DFT results

Task: estimate the r²SCAN result for Ag2Ga3Sn (space group Cmcm).
Answer: interband imaginary permittivity ε″ at 3 eV 9.5 and interband imaginary permittivity ε″ at 5 eV 3.3

Q: What does r²SCAN give for Ca3Cu2In9 (space group Immm)?
A: The interband imaginary permittivity ε″ at 0.5 eV is 51, the interband imaginary permittivity ε″ at 0.75 eV is 63, the interband imaginary permittivity ε″ at 1 eV is 47, the interband imaginary permittivity ε″ at 1.25 eV is 37, the interband imaginary permittivity ε″ at 1.5 eV is 32 and the interband imaginary permittivity ε″ at 2 eV is 25.

Q: What does r²SCAN give for cubic Laves phase LaAl2 (space group Fd-3m)?
A: The interband imaginary permittivity ε″ at 3 eV is 17 and the interband imaginary permittivity ε″ at 5 eV is 7.7.

Q: What does r2SCAN+U give for GaCr2O6 (space group P42/mnm)?
A: The interband imaginary permittivity ε″ at 3 eV is 1.5 and the interband imaginary permittivity ε″ at 5 eV is 5.8.

Q: What does r²SCAN give for Hf2VZn (space group P4/mmm)?
A: The interband imaginary permittivity ε″ at 0.5 eV is 65, the interband imaginary permittivity ε″ at 0.75 eV is 43, the interband imaginary permittivity ε″ at 1 eV is 30, the interband imaginary permittivity ε″ at 1.25 eV is 21, the interband imaginary permittivity ε″ at 1.5 eV is 18 and the interband imaginary permittivity ε″ at 2 eV is 21.

Q: What does r²SCAN give for Sc7Sb (space group Fm-3m)?
A: The interband imaginary permittivity ε″ at 0.5 eV is 58, the interband imaginary permittivity ε″ at 0.75 eV is 46, the interband imaginary permittivity ε″ at 1 eV is 34, the interband imaginary permittivity ε″ at 1.25 eV is 27, the interband imaginary permittivity ε″ at 1.5 eV is 27 and the interband imaginary permittivity ε″ at 2 eV is 17.

Task: estimate the r²SCAN result for Y3Cu8Zn (space group R3m).
Answer: interband imaginary permittivity ε″ at 3 eV 12 and interband imaginary permittivity ε″ at 5 eV 6.8

Q: What does r²SCAN give for Ru4Ir5 (space group I4/mmm)?
A: The interband imaginary permittivity ε″ at 0.5 eV is 129, the interband imaginary permittivity ε″ at 0.75 eV is 62, the interband imaginary permittivity ε″ at 1 eV is 58, the interband imaginary permittivity ε″ at 1.25 eV is 48, the interband imaginary permittivity ε″ at 1.5 eV is 46 and the interband imaginary permittivity ε″ at 2 eV is 41.

Task: estimate the r²SCAN result for YBe13 (space group Fm-3c).
Answer: interband imaginary permittivity ε″ at 3 eV 14 and interband imaginary permittivity ε″ at 5 eV 11

Q: What does r²SCAN give for CaRh6Sn6 (space group Immm)?
A: The interband imaginary permittivity ε″ at 0.5 eV is 40, the interband imaginary permittivity ε″ at 0.75 eV is 20, the interband imaginary permittivity ε″ at 1 eV is 15, the interband imaginary permittivity ε″ at 1.25 eV is 19, the interband imaginary permittivity ε″ at 1.5 eV is 24 and the interband imaginary permittivity ε″ at 2 eV is 16.

Task: estimate the r²SCAN result for CaCuIn2 (space group Cmcm).
Answer: interband imaginary permittivity ε″ at 0.5 eV 40, interband imaginary permittivity ε″ at 0.75 eV 38, interband imaginary permittivity ε″ at 1 eV 31, interband imaginary permittivity ε″ at 1.25 eV 29, interband imaginary permittivity ε″ at 1.5 eV 27 and interband imaginary permittivity ε″ at 2 eV 21

Q: What does r²SCAN give for Pt3Ag2 (space group P-3m1)?
A: The interband imaginary permittivity ε″ at 3 eV is 10 and the interband imaginary permittivity ε″ at 5 eV is 5.3.

Task: estimate the r²SCAN result for YAu3 (space group Pm-3n).
Answer: interband imaginary permittivity ε″ at 3 eV 13 and interband imaginary permittivity ε″ at 5 eV 6.3

Task: estimate the r²SCAN result for Sr2IrAuAl4 (space group Amm2).
Answer: interband imaginary permittivity ε″ at 0.5 eV 60, interband imaginary permittivity ε″ at 0.75 eV 40, interband imaginary permittivity ε″ at 1 eV 25, interband imaginary permittivity ε″ at 1.25 eV 19, interband imaginary permittivity ε″ at 1.5 eV 18 and interband imaginary permittivity ε″ at 2 eV 10

Task: estimate the r²SCAN result for Ca2Pt7GaAs3 (space group I-4m2).
Answer: interband imaginary permittivity ε″ at 0.5 eV 40, interband imaginary permittivity ε″ at 0.75 eV 33, interband imaginary permittivity ε″ at 1 eV 40, interband imaginary permittivity ε″ at 1.25 eV 33, interband imaginary permittivity ε″ at 1.5 eV 30 and interband imaginary permittivity ε″ at 2 eV 21

Q: What does r²SCAN give for Sr2Mg2Au (space group C2/c)?
A: The interband imaginary permittivity ε″ at 3 eV is 4.5 and the interband imaginary permittivity ε″ at 5 eV is 3.1.

Q: What does r²SCAN give for In3Ga12Al (space group P4/mmm)?
A: The interband imaginary permittivity ε″ at 0.5 eV is 265, the interband imaginary permittivity ε″ at 0.75 eV is 142, the interband imaginary permittivity ε″ at 1 eV is 90, the interband imaginary permittivity ε″ at 1.25 eV is 65, the interband imaginary permittivity ε″ at 1.5 eV is 49 and the interband imaginary permittivity ε″ at 2 eV is 22.

Q: What does r²SCAN give for HfPt5As (space group P4/mmm)?
A: The interband imaginary permittivity ε″ at 0.5 eV is 75, the interband imaginary permittivity ε″ at 0.75 eV is 43, the interband imaginary permittivity ε″ at 1 eV is 29, the interband imaginary permittivity ε″ at 1.25 eV is 22, the interband imaginary permittivity ε″ at 1.5 eV is 24 and the interband imaginary permittivity ε″ at 2 eV is 26.

Task: estimate the r²SCAN result for TiTaB4 (space group I-4m2).
Answer: interband imaginary permittivity ε″ at 0.5 eV 84, interband imaginary permittivity ε″ at 0.75 eV 54, interband imaginary permittivity ε″ at 1 eV 41, interband imaginary permittivity ε″ at 1.25 eV 29, interband imaginary permittivity ε″ at 1.5 eV 20 and interband imaginary permittivity ε″ at 2 eV 11

Task: estimate the r²SCAN result for Ca3Au2As (space group P-3m1).
Answer: interband imaginary permittivity ε″ at 3 eV 7.4 and interband imaginary permittivity ε″ at 5 eV 5.2

Task: estimate the r²SCAN result for SrPdGe2Si (space group I4mm).
Answer: interband imaginary permittivity ε″ at 3 eV 19 and interband imaginary permittivity ε″ at 5 eV 7.0

Q: What does r²SCAN give for Ti3AlN (space group Pm-3m)?
A: The interband imaginary permittivity ε″ at 3 eV is 15 and the interband imaginary permittivity ε″ at 5 eV is 6.3.

Task: estimate the r²SCAN result for RhGa2Al (space group Cmcm).
Answer: interband imaginary permittivity ε″ at 3 eV 20 and interband imaginary permittivity ε″ at 5 eV 12

Task: estimate the r²SCAN result for TaMn2Pt (space group P4/mmm).
Answer: interband imaginary permittivity ε″ at 0.5 eV 28, interband imaginary permittivity ε″ at 0.75 eV 32, interband imaginary permittivity ε″ at 1 eV 28, interband imaginary permittivity ε″ at 1.25 eV 32, interband imaginary permittivity ε″ at 1.5 eV 31 and interband imaginary permittivity ε″ at 2 eV 32